Computed values

InSbO4 (Cmmm) by r2SCAN+rVV10 → theoretical E_P at the smallest direct gap 0.00 eV
perovskite cadmium metastannate, gap: HSE06, wavelength: 589, thickness: 500 by r²SCAN → theoretical E_P at the smallest direct gap 0.00 eV
Sr2AuO3 (Cmcm) by r²SCAN → theoretical E_P at the smallest direct gap 1.19 eV
In3PTe3 (R3m) by r2SCAN+rVV10 → theoretical E_P at the smallest direct gap 8.88 eV, theoretical energy of the absorption threshold above the fundamental gap 0.04 eV